DFT results

Compound & Symmetry & Method & Result \\
\hline
Na2LiTiF6 & P21/c & r2SCAN+U & unit cell volume 227.2 Å³; number of atoms in the cell 20; volume per atom 11.36 Å³ \\
YSc5Al4 & P4/mmm & BEEF-vdW & cell volume V (Z = 1) 210.4 Å³ \\
tetragonal Mg$_4$AuCu & I422 & r²SCAN & unit cell volume (Z = 2) 226.3 Å³ \\
orthorhombic FeSBr & Pca2$_1$ & r2SCAN+rVV10 & conventional cell volume 302.9 Å³; number of atoms in the cell 12 \\
cavoite (CaV$_3$O$_7$) & - & r²SCAN & cell volume V 572.4 Å³; number of atoms in the cell 44 \\
tetragonal TiNi$_2$Ga & P4/mmm & GGA-PBEsol & volume of the unit cell 50.32 Å³; number of formula units Z 1 \\
BaAu5Si2 & Pnma & r²SCAN & cell volume 670.4 Å³; number of atoms in the cell 32; volume per atom 20.95 Å³ \\
NaCl-type SrO & - & GGA-PBEsol & unit cell volume 135.2 Å³; number of atoms in the cell 8; volume per atom 16.90 Å³ \\
trigonal Cd$_2$Be$_2$SSe$_3$ & P3m1 & PET-OMAD-S (machine-learned potential) & conventional cell volume 171.7 Å³; number of formula units Z 1 \\
tetragonal Nb$_2$W$_2$C$_3$ & I4/mmm & SevenNet-0 (machine-learned potential) & unit cell volume 172.1 Å³; number of atoms in the cell 14 \\
orthorhombic Tl$_2$TiO$_3$ & Pnma & HSE & unit cell volume 481.0 Å³; number of formula units Z 4 \\
ZnS & P63mc & Stillinger-Weber (force field) & unit cell volume 553.0 Å³; number of atoms in the cell 28 \\
tetragonal NaFeO$_2$ & I$\bar{4}$m2 & r2SCAN+U & cell volume 516.2 Å³; number of formula units Z 8 \\
tetragonal NaCuTiN$_2$ & P$\bar{4}$m2 & PET-MAD-S 1.6 (machine-learned potential) & unit-cell volume (5 atoms) 70.63 Å³ \\
monoclinic MgSi$_{16}$As$_{20}$ & C2/m & r2SCAN+rVV10 & cell volume (74 atoms) 1668 Å³ \\
orthorhombic HfTiGe$_2$ & Amm2 & GGA-PBE & volume of the unit cell 141.5 Å³; number of formula units Z 2 \\